DFT results

According to r2SCAN+DMFT at 600 K with a fixed double counting, CoFe2Pd (Fm-3m, No. 225) (double counting: fixed, bands: r2scan, kelvin: 600) has a magnetic ions' share of the states at the poorer edge of the gap by DMFT, taken as 0 if there is no gap or a wide band sets it of 0.00 % and a mean lasting moment of the Fe atoms by DMFT of 2.66 μB. At the r2SCAN+DMFT at 600 K with J = 0.31 eV level, Ca3Ru2O7 (Cmc21) (j: 0.31, double counting: following, bands: r2scan, kelvin: 600) shows a magnetic ions' share of the states at the poorer edge of the gap by DMFT, taken as 0 if there is no gap or a wide band sets it of 0.00 %. According to PBEsol+DMFT at 600 K with a fixed double counting, CFeSc (P4_2/mmc, No. 131) (double counting: fixed, bands: pbesol, kelvin: 600) has a magnetic ions' share of the states at the poorer edge of the gap by DMFT, taken as 0 if there is no gap or a wide band sets it of 0.00 %. According to r2SCAN+DMFT at 600 K with a fixed double counting, SmTiGe (I4/mmm) (remark: 4f levels left out) has a magnetic ions' share of the states at the poorer edge of the gap by DMFT, taken as 0 if there is no gap or a wide band sets it of 0.00 %. At the r2SCAN+DMFT at 600 K with a fixed double counting level, ScMoCrMn3 (P63mc) (double counting: fixed, bands: r2scan, kelvin: 600) shows a magnetic ions' share of the states at the poorer edge of the gap by DMFT, taken as 0 if there is no gap or a wide band sets it of 0.00 %. At the PBEsol+DMFT at 600 K with a fixed double counting level, Y2Rh3Si5 (C2/c) shows a magnetic ions' share of the states at the poorer edge of the gap by DMFT, taken as 0 if there is no gap or a wide band sets it of 0.00 %. At the r2SCAN+DMFT at 600 K level, Ba6Nb9O30Ru (Cmm2, No. 35) (double counting: following, bands: r2scan, kelvin: 600) shows a magnetic ions' share of the states at the poorer edge of the gap by DMFT, taken as 0 if there is no gap or a wide band sets it of 0.00 %. According to PBEsol+DMFT at 600 K, Ca3CoMnO6 (C2/c, No. 15) has a magnetic ions' share of the states at the poorer edge of the gap by DMFT, taken as 0 if there is no gap or a wide band sets it of 30 %.